Calculated properties

Calculations on CdI2O2Pb2 (No. 12) with DFT (LDA) yield a unit cell volume of 336.1 Å³ and a number of formula units Z of 2.

With non-SCC DFTB (tight binding), we obtain for alpha-cristobalite SiO2 (P41212) a cell volume V (12 atoms) of 162.2 Å³.